First-principles data

Crystal & Space group & System & Method & Remark & Result & measured \\
\hline
Y₃MgRhPt₂Zn₂ & Amm2 & - & r²SCAN & - & interband ε2 at 0.5 eV 103; interband ε2 at 0.75 eV 58; interband ε2 at 1 eV 35; interband ε2 at 1.25 eV 31; interband ε2 at 1.5 eV 21; interband ε2 at 2 eV 12 & - \\
TiTaMnNi & F-43m & -1% biaxial strain parallel to (001) & r²SCAN & without LO-TO splitting & highest optical phonon frequency at Γ 271 cm^-1 & - \\
Ba₂LaInTe₄ & P2/m & - & HSE & - & theoretical direct gap Eg^dir 1.02 eV; theoretical band gap including spin-orbit coupling 0.39 eV; theoretical lowest direct bandgap including spin-orbit interaction 0.99 eV & - \\
ordered Hf₀.₅Zr₀.₅Pd₂Zn & P4/mmm & - & r²SCAN & - & volume-normalized absorption cross section of a small nanosphere in water (400–700 nm) 20 μm²/μm³; volume-normalized absorption cross section of a small nanosphere in water (700–1350 nm) 7.5 μm²/μm³ & - \\
B₂Al₂N₃As & Pmm2 & - & GGA-PBEsol & - & electronic density of states near the Fermi level (within about 0.2 eV) 0.181 states/eV per atom & - \\
ordered VW₀.₅Mo₀.₅S₄ & Imm2 & - & OFR2 & - & electronic density of states near the Fermi level (within about 0.4 eV) 0.206 states/eV per atom; DOS spin polarization near EF -47.15 %; maximum site-projected spin moment 0.885 Bohr magnetons & - \\
Ru₂GaGe & P4/mmm & - & r²SCAN & - & reflectance at 450 nm 54 %; reflectance at 550 nm 44 %; reflectance at 633 nm 37 %; reflectance at 650 nm 35 % & - \\
ThCo₂Ge₂ & I4/mmm & - & r²SCAN & - & reflectance at 450 nm 41 %; reflectance at 550 nm 42 %; reflectance at 633 nm 41 %; reflectance at 650 nm 41 % & - \\
Sr₃NI₃ & C2/m & - & r2SCAN+rVV10 & - & energy above the hull (EAH) 2 meV/atom; atomization energy per atom 3.74 eV/atom; crystal density 4.41 g/cm^3; energy of formation including the spin-orbit interaction -1.591 eV/atom & - \\
ordered Hf₀.₅Zr₀.₅PdAuIn & P-4m2 & - & r²SCAN & - & reflectance at 450 nm 42 %; reflectance at 550 nm 44 %; reflectance at 633 nm 46 %; reflectance at 650 nm 48 % & - \\
Au₃In₂Bi₂ & C2/m & - & r2SCAN+rVV10 & - & unscreened free-carrier plasma energy ħω_p 5.72 eV; minimum unscreened plasma energy over polarizations 4.35 eV; ħω of the lowest plasmon 10.73 eV; localized surface plasmon resonance quality factor −ε1/ε2 at 633 nm 0.93; solar energy absorption of an opaque layer 24 %; daylight transmittance of a 10 nm film 19 % & - \\
barium tetragermanate-type BaSi₄O₉ & P321 & N(O) center, 6g position, fractional coordinates 0.11, 0.79, 0.33, growth environment where the defect forms most readily & r2SCAN with HSE06 band edges & further charges may be stable & formation energy with the Fermi level at midgap 1.70 eV & - \\
ordered Zr₀.₇₅Ti₀.₂₅S₂ & R-3m & - & r2SCAN+D3(BJ) & - & ΔEf -1.78 eV/atom & - \\
Rb2HgGeSe4 & I-42m & -0.5% biaxial strain in the (100) plane & GGA-PBEsol & - & lowest q = 0 optical phonon frequency ν_opt (minus sign if imaginary) 35.25 cm^-1; ⟨ε∞⟩ 6.177; polarization-averaged long-wavelength refractive index 2.485 & - \\
YScFe4 & F-43m & - & r²SCAN & - & μ0M 0.89 T; spin polarization at EF -63 % & - \\
PbSnSSe & Pm & - & r2SCAN+rVV10 & - & hole effective mass (harmonic mean over directions) 1.324 m_0 & - \\
As₂TeSe₂ & C2/m & - & r2SCAN+rVV10 & - & minimum anti-site pair energy 0.69 eV & - \\
Y₅Ni₂Bi & I4/mcm & - & r²SCAN & - & unscreened free-carrier plasma energy ħω_p 1.94 eV; minimum unscreened plasma energy over polarizations 1.88 eV; ħω of the lowest plasmon 13.50 eV; localized surface plasmon resonance quality factor −ε1/ε2 at 633 nm 0.14; solar energy absorption of an opaque layer 46 %; daylight transmittance of a 10 nm film 34 % & - \\
NaPuWO₄(SeO₄) & I-4 & - & r2SCAN+U & - & abs(m_spin) on Pu (SOC) 4.29 Bohr magnetons; net μ_spin (SOC) 4.84 μB per formula unit & - \\
La3CuAu2 & Cmmm & - & r²SCAN & - & reflectance at 450 nm 44 %; reflectance at 550 nm 66 %; reflectance at 633 nm 55 %; reflectance at 650 nm 55 % & - \\
Na₂PtH₆ & Fm-3m & Nd(Na) center & r2SCAN with HSE06 band edges & - & zero-phonon energy for hole capture at a centre of charge +1 3.38 eV; lattice relaxation energy for hole capture by the +1 charge state 0.49 eV; ⟨ħω⟩ (h⁺ capture, initial q = +1) 154 meV; classical activation barrier to radiationless hole capture at a centre of charge +1 4.29 eV; PL band maximum ħω_max for radiative capture of a VBM hole in charge state +1 2.89 eV & - \\
Mn & R3c & - & r²SCAN & - & log-log slope of magnetic moment versus volume 0.79; bulk modulus B 65.9 GPa & Mn (α, I-43m): bulk modulus = 120 GPa \\
Cs₂PaO₄ & I4/mmm & - & r²SCAN & - & theoretical band gap including spin-orbit coupling 0.00 eV & - \\
PbCdSn2Se4 & C2/m & +1.5% biaxial strain in the (010) plane & r²SCAN & - & atomic volume 27.5 A^3/atom & - \\
KLi2CeI6 & R3 & - & r2SCAN+U & - & opposite-spin valence band edge below the VBM 0.45 eV; energy of the other spin channel's band edge above the conduction band minimum 0.88 eV & - \\
TmCuIn & P-62m & - & r²SCAN & - & 5d-projected local density of states at the Fermi level per eV per thulium atom 0.51; 3d-projected local density of states at the Fermi level per eV per copper atom 0.059; 5s-projected local density of states at the Fermi level per eV per indium atom 0.020; 5p-projected local density of states at the Fermi level per eV per indium atom 0.26 & - \\
SnO₂ & - & 2D sheet & GGA-PBEsol & - & theoretical bandgap 2.71 eV & - \\
CaAu2Al & R-3m & - & r²SCAN & - & magnitude of the Al quadrupole coupling constant 12.3 MHz; highest zero-field quadrupole resonance frequency of the Al nuclei 3.69 MHz & - \\
Bi₄O₅Br₂ & P2₁ & - & r²SCAN & - & energy above the hull (EAH) 0.0 meV/atom; atomization energy per atom 3.66 eV/atom; crystal density 7.93 g/cm^3; energy of formation including the spin-orbit interaction -1.134 eV/atom & - \\
LiH₂I & P2₁/m & -0.75% biaxial strain parallel to (001) & HSE06+BSE & - & lowest direct exciton binding energy 1.128 eV; EX (lowest bright state) 4.663 eV; n(589 nm) with excitonic effects 2.006 & - \\
Ca₃Mg₂ & P4/mbm & - & r²SCAN & - & principal component of the electric field gradient at the magnesium site 0.68 ×10²¹ V/m²; Mg quadrupolar asymmetry parameter ηQ 0.82; magnitude of the Mg quadrupole coupling constant 3.29 MHz; highest zero-field quadrupole resonance frequency of the Mg nuclei 0.897 MHz & - \\
Sr₂Nb₂O₇ & C2/m & n-type conduction & r2SCAN + SOC & - & peak thermoelectric power factor per relaxation time at 300 K 20 ×10¹⁰ W/(m K² s); peak thermoelectric power factor per relaxation time at 600 K 20 ×10¹⁰ W/(m K² s); peak thermoelectric power factor per relaxation time at 900 K 18 ×10¹⁰ W/(m K² s) & - \\